{"compound": "Mg2AlNbO6", "space_group": "Fm-3m", "method": "HSE06 hybrid DFT", "cell volume [Å³]": 428.3, "number of formula units Z": 4, "volume per atom [Å³]": 10.71}
{"compound": "TiNb5", "space_group": "C2/m, No. 12", "method": "HISS", "cell volume [Å³]": 213.0, "number of formula units Z": 2}
{"compound": "Nb8Ti", "space_group": "I4/mmm", "method": "GFN1-xTB (tight binding)", "remark": "doubtful: the cell isn't fully relaxed", "cell volume (Z = 2) [Å³]": 332.4}
{"compound": "LiBa2LuSi2", "space_group": "Pmc2_1, No. 26", "method": "r²SCAN+rVV10", "cell volume (12 atoms) [Å³]": 350.2}